Computed values

According to r²SCAN with HSE06 band edges, the point defect Pb_Bi in α-bismuth tetratitanate (in the growth that favours it most) has a formation energy with Fermi level in mid gap of 0.29 eV. At the r²SCAN + spin-orbit coupling level, WAl6Ca4O16 in I-4 shows a valence spin splitting of 0.00 meV and a conduction spin splitting of 0.00 meV. According to optPBE-vdW, chloromagnesite (magnesium chloride) has a lowest optical phonon at the zone centre (negative if imaginary) of 153.7 cm⁻¹. At the r2SCAN level, AlIr2Y2 in Immm shows a nearest neighbours (Ir–Al) of 2.53 Å and a nearest neighbours (Y–Ir) of 2.97 Å. At the r2SCAN level, NiY2La in P4/mmm shows an energy of formation of -0.13 eV per atom. According to r²SCAN+rVV10 with HSE06 band edges, Cr on Zn's site in AgCuZnSiTe4 in I-4 (remark: further charges may be stable) has a transition level above valence band (0/-1) of 0.70 eV and a transition level below conduction band (0/-1) of 0.28 eV. At the r2SCAN level, Pd3RhB2 in Pm shows a mean Bader charge (Rh) of -0.19 e, a mean Bader charge (Pd) of -0.08 e and a mean Bader charge (B) of 0.22 e. According to r2SCAN, CuTi8C4 in C2/m has a plasma frequency of 2.23 eV, a rms Fermi velocity of 2.09 ×10⁵ m/s, a resistivity times mean free path of 22.8 ×10⁻¹⁶ Ω m², a lowest plasma frequency of 1.82 eV, a highest plasma frequency of 2.70 eV and a resistivity times mean free path along best axis of 16.6 ×10⁻¹⁶ Ω m². At the r2SCAN level, SnScBa in P4/nmm shows a nearest neighbours (Sc–Sn) of 3.05 Å and a nearest neighbours (Ba–Sn) of 3.63 Å. According to r²SCAN+rVV10, RbAtBr2 in R-3m has an energy above hull of 63 meV/atom, a density of 3.60 g/cm³ and a formation energy with spin-orbit coupling of -1.039 eV/atom. At the r²SCAN+rVV10 level, C10H10K2O8S2 in P21/c shows a bulk over shear modulus of 3.26, a longitudinal sound speed of 3.99 km/s, a transverse sound speed of 1.86 km/s, a mean sound speed of 2.10 km/s, a Debye temperature of 281 K and a minimum lattice thermal conductivity of 0.87 W/(m K). According to r²SCAN+rVV10, Ag3Er2CsTe5 in Cmcm has an elastic constant (C11) of 74.0 GPa, an elastic constant (C12) of 35.8 GPa, an elastic constant (C13) of 17.6 GPa, an elastic constant (C22) of 60.1 GPa, an elastic constant (C23) of 20.7 GPa and an elastic constant (C33) of 74.5 GPa.